Computed values

Ca$_2$Mn$_2$As$_2$O [C2/m] by r2SCAN meta-GGA -> unit-cell volume 263.8 Å³, number of formula units Z 2, volume per atom 18.84 Å³
Mg$_3$ZnSe$_4$ [Pm$\bar{3}$m] by PET-OMat-S (machine-learned potential) -> conventional cell volume 164.6 Å³, number of formula units Z 1, volume per atom 20.58 Å³
LaNiGeH [I4$_1$md] by DFT (PBE) -> volume of the conventional unit cell 258.6 Å³, number of formula units Z 4
zavaritskite (BiOF) [P4/nmm] by r2SCAN meta-GGA -> unit cell volume 91.26 Å³, number of formula units Z 2
ScNaF$_4$ [R$\bar{3}$m] by DFT (PBEsol) -> unit cell volume (hexagonal axes) 217.9 Å³, number of atoms in the cell 18
Mg$_3$ScRu$_2$Ir$_2$Zn$_4$ [Cm] by DFT (PBEsol) -> conventional cell volume 354.1 Å³, number of atoms in the cell 24
ordered NiGe$_{0.5}$Si$_{0.5}$ [P2$_1$] by PET-OMat-S (machine-learned potential) -> volume of the conventional unit cell 98.66 Å³, number of atoms in the cell 8
B$_4$As$_3$N [P$\bar{4}$3m] by PET-OMAD-S (machine-learned potential) -> unit cell volume (Z = 1) 91.63 Å³
LiCaPO$_4$ [Cmcm] by r2SCAN meta-GGA -> unit cell volume 327.0 Å³, number of formula units Z 4
Ga$_2$Al$_3$P$_3$As$_2$ [Imm2] by PET-MAD-S 1.6 (machine-learned potential) -> volume of the unit cell (20 atoms) 427.2 Å³
CsFe14Co12Ga4 [P4/mmm] by r2SCAN meta-GGA -> cell volume V 430.3 Å³, number of formula units Z 1, volume per atom 13.88 Å³
Ag$_2$Ga$_3$Al$_4$ [C2/m] by r2SCAN meta-GGA -> unit-cell volume (18 atoms) 299.3 Å³, volume per atom 16.63 Å³
Sc$_2$Ti$_4$Cu$_3$N$_3$ [C2/c] by r2SCAN meta-GGA -> cell volume 620.6 Å³, number of atoms in the cell 48
HgCd2S2Se [P3m1] by Stillinger-Weber (force field) -> unit-cell volume 155.3 Å³, number of formula units Z 1
Ge$_2$BiNbO$_6$ [R3] by rev-vdW-DF2 -> unit-cell volume (hexagonal axes) 485.9 Å³, number of atoms in the cell 30
KRh2As2 [I4/mmm] by r²SCAN+rVV10 -> unit-cell volume (Z = 2) 209.4 Å³
TaNb$_5$N$_6$ [Cm] by r2SCAN meta-GGA -> volume of the conventional unit cell 260.7 Å³, number of formula units Z 2, volume per atom 10.86 Å³
La$_8$Sb$_3$As$_2$S$_3$ [C2/m] by DFT-LDA -> unit-cell volume 911.5 Å³, number of formula units Z 2
VCaOSe2 [C2/m] by r2SCAN meta-GGA -> unit cell volume (Z = 4) 364.0 Å³, volume per atom 18.20 Å³
PbHgSe$_2$ [P3m1] by PET-OMat-S+D3(BJ) (machine-learned potential) -> cell volume V 255.0 Å³, number of formula units Z 2
dry ice (CO$_2$) by vdW-DF-cx -> unit cell volume (12 atoms) 167.7 Å³, volume per atom 13.98 Å³
Co$_2$GeSi [Pmma] by r2SCAN meta-GGA (remark: doubtful) -> cell volume V 95.92 Å³, number of formula units Z 2
SrRuHgH6 [R3m] by OFR2 -> unit cell volume (hexagonal axes, 27 atoms) 299.8 Å³
LiAgO2 [C2/m] by r2SCAN meta-GGA -> volume of the conventional unit cell (8 atoms) 86.80 Å³, volume per atom 10.85 Å³
Li$_2$ZnGeBr$_6$ [P1] by r²SCAN+rVV10 -> unit cell volume 266.6 Å³, number of atoms in the cell 10, volume per atom 26.66 Å³
Sr2Mg2ZnAu3Ga4 [Cm] by MACE-MPA-0 (machine-learned potential) -> volume of the unit cell (Z = 2) 520.3 Å³, volume per atom 21.68 Å³
Sr$_2$FePtO$_6$ [P2$_1$/c] by r2SCAN meta-GGA -> unit cell volume 242.4 Å³, number of formula units Z 2
Ir$_2$Pt$_3$Cu$_2$ [R3m] by DFT (PBEsol) -> cell volume (hexagonal axes) 290.3 Å³, number of formula units Z 3
Li$_3$OF [P6$_3$/mmc] by r2SCAN meta-GGA -> cell volume V 88.50 Å³, number of atoms in the cell 10, volume per atom 8.850 Å³
Sb3Se2 [R-3m] by DFT-LDA -> cell volume V (hexagonal axes, 15 atoms) 398.8 Å³
Mg17RhAl11 [Cm] by r2SCAN meta-GGA -> cell volume 1118 Å³, number of atoms in the cell 58, volume per atom 19.28 Å³
La$_7$Pd$_3$ [P6$_3$mc] by DFT (PBE) -> unit-cell volume (Z = 2) 618.9 Å³